Computed values

Compound	Space group	expt.	Theory	Result
V3Ni2Si	Fd-3m	-	r²SCAN	modulus of rigidity (G) 110 GPa; Young's modulus 278 GPa
Cu2CoBr4	I-42m	-	r2SCAN+U+rVV10	modulus of rigidity (G) 11.5 GPa; Young's modulus 30.4 GPa; Poisson's ratio ν 0.33; D_calc 4.92 g/cm^3; bulk modulus of elasticity 29.3 GPa; universal elastic anisotropy index 1.4
Mg3Au5	Cmmm	-	r²SCAN	modulus of rigidity (G) 26.9 GPa; Young's modulus 74.3 GPa; Poisson's ratio ν 0.38; D_calc 12.6 g/cm^3; bulk modulus of elasticity 106 GPa; universal elastic anisotropy index 1.8
ScNi5Al7	Imm2	-	r²SCAN	modulus of rigidity (G) 92.4 GPa; Young's modulus 229 GPa; Poisson's ratio ν 0.24; D_calc 5.04 g/cm^3; bulk modulus of elasticity 146 GPa; universal elastic anisotropy index 0.19
AlVO4	P-1	-	r2SCAN+U	modulus of rigidity (G) 60 GPa; Young's modulus 155 GPa
Zr2N	I4_1/amd	-	r²SCAN	modulus of rigidity (G) 92.2 GPa; Young's modulus 234 GPa; Poisson's ratio ν 0.27; D_calc 6.62 g/cm^3; bulk modulus of elasticity 168 GPa; universal elastic anisotropy index 0.16
SrCaGe	P-62m	-	r²SCAN	modulus of rigidity (G) 26.3 GPa; Young's modulus 63.6 GPa; Poisson's ratio ν 0.21; D_calc 3.62 g/cm^3; bulk modulus of elasticity 36.3 GPa; universal elastic anisotropy index 0.12
TaNb2W3	P4/mmm	-	r²SCAN	modulus of rigidity (G) 74.3 GPa; Young's modulus 203 GPa; Poisson's ratio ν 0.36; D_calc 15.1 g/cm^3; bulk modulus of elasticity 247 GPa; universal elastic anisotropy index 0.36
Sr4Zn3Ge	Pmm2	-	r²SCAN	modulus of rigidity (G) 16.0 GPa; Young's modulus 40.6 GPa; Poisson's ratio ν 0.27; D_calc 4.17 g/cm^3; bulk modulus of elasticity 28.4 GPa; universal elastic anisotropy index 0.50
Ga2TeSe2	Cc	-	r2SCAN+rVV10	modulus of rigidity (G) 24 GPa; Young's modulus 59 GPa
BaCa3Cu	Pm-3m	-	r²SCAN	modulus of rigidity (G) 13.3 GPa; Young's modulus 32.7 GPa; Poisson's ratio ν 0.23; D_calc 2.67 g/cm^3; bulk modulus of elasticity 20.1 GPa; universal elastic anisotropy index 0.20
W2AlB2	P4/mbm	-	r²SCAN	modulus of rigidity (G) 174 GPa; Young's modulus 439 GPa; Poisson's ratio ν 0.26; D_calc 12.8 g/cm^3; bulk modulus of elasticity 304 GPa; universal elastic anisotropy index 0.24
TiPdAu6	C2/m	-	r²SCAN	modulus of rigidity (G) 34.9 GPa; Young's modulus 97.6 GPa; Poisson's ratio ν 0.40; D_calc 16.4 g/cm^3; bulk modulus of elasticity 159 GPa; universal elastic anisotropy index 1.3
TmAlB4	Pbam	-	r²SCAN	modulus of rigidity (G) 162 GPa; Young's modulus 378 GPa; Poisson's ratio ν 0.17; D_calc 6.68 g/cm^3; bulk modulus of elasticity 185 GPa; universal elastic anisotropy index 0.71
Sr2PdSn2O8	C2/m	-	r²SCAN	modulus of rigidity (G) 45.1 GPa; Young's modulus 119 GPa; Poisson's ratio ν 0.32; D_calc 5.70 g/cm^3; bulk modulus of elasticity 111 GPa; universal elastic anisotropy index 0.79
CuVP2S6	P1	-	r2SCAN+rVV10	modulus of rigidity (G) 21.7 GPa; Young's modulus 54.3 GPa; Poisson's ratio ν 0.25; D_calc 3.07 g/cm^3; bulk modulus of elasticity 28.8 GPa; universal elastic anisotropy index 3.7
BaAgBiSe3	P2_1/m	-	r2SCAN+rVV10	modulus of rigidity (G) 21.7 GPa; Young's modulus 55.6 GPa; Poisson's ratio ν 0.28; D_calc 6.69 g/cm^3; bulk modulus of elasticity 40.2 GPa; universal elastic anisotropy index 1.1
ScOBr	Pnma	-	r2SCAN+rVV10	modulus of rigidity (G) 18.1 GPa; Young's modulus 45.1 GPa
Th11Os8Ta2B2O20	P4/mmm	-	r²SCAN	modulus of rigidity (G) 102 GPa; Young's modulus 264 GPa
ScNi5B2	Immm	-	r²SCAN	modulus of rigidity (G) 96.0 GPa; Young's modulus 250 GPa; Poisson's ratio ν 0.30; D_calc 7.18 g/cm^3; bulk modulus of elasticity 212 GPa; universal elastic anisotropy index 0.87
CuPt2S4	Fd-3m	-	r²SCAN	modulus of rigidity (G) 39 GPa; Young's modulus 106 GPa
YAgO	Cmce	-	r²SCAN	modulus of rigidity (G) 27.8 GPa; Young's modulus 74.7 GPa; Poisson's ratio ν 0.34; D_calc 6.41 g/cm^3; bulk modulus of elasticity 71.2 GPa; universal elastic anisotropy index 2.2
SrCaCuAu	Amm2	-	r²SCAN	modulus of rigidity (G) 18.8 GPa; Young's modulus 48.7 GPa; Poisson's ratio ν 0.30; D_calc 6.04 g/cm^3; bulk modulus of elasticity 40.3 GPa; universal elastic anisotropy index 0.26
KPtO3	R-3	-	r²SCAN	modulus of rigidity (G) 30.8 GPa; Young's modulus 81.8 GPa; Poisson's ratio ν 0.33; D_calc 6.31 g/cm^3; bulk modulus of elasticity 75.5 GPa; universal elastic anisotropy index 0.92
Sc2CuSi	Amm2	-	r²SCAN	modulus of rigidity (G) 58.2 GPa; Young's modulus 145 GPa; Poisson's ratio ν 0.24; D_calc 4.12 g/cm^3; bulk modulus of elasticity 93.5 GPa; universal elastic anisotropy index 0.62
Ru4Ge3Si	R3	-	r²SCAN	modulus of rigidity (G) 95 GPa; Young's modulus 245 GPa
β-MoGe2	-	-	r²SCAN	modulus of rigidity (G) 152 GPa; Young's modulus 354 GPa
Sc4BiS2	R-3m	-	r²SCAN	modulus of rigidity (G) 35 GPa; Young's modulus 92 GPa
YMgZn	Pnma	-	r²SCAN	modulus of rigidity (G) 31.6 GPa; Young's modulus 80.2 GPa; Poisson's ratio ν 0.27; D_calc 4.45 g/cm^3; bulk modulus of elasticity 57.5 GPa; universal elastic anisotropy index 0.56
Nd3Pt4	R-3	-	r²SCAN	modulus of rigidity (G) 29.1 GPa; Young's modulus 80.1 GPa; Poisson's ratio ν 0.38; D_calc 12.9 g/cm^3; bulk modulus of elasticity 109 GPa; universal elastic anisotropy index 0.22
β-Ga2O3	-	shear modulus 88 GPa (β, 298 K, Voigt average of measured single-crystal stiffnesses), Young's modulus 228 GPa (β, Voigt average from measured single-crystal stiffnesses)	r²SCAN	modulus of rigidity (G) 80 GPa; Young's modulus 208 GPa
RhPt6Al	P4/mmm	-	r²SCAN	modulus of rigidity (G) 79.3 GPa; Young's modulus 215 GPa; Poisson's ratio ν 0.36; D_calc 18.1 g/cm^3; bulk modulus of elasticity 250 GPa; universal elastic anisotropy index 0.39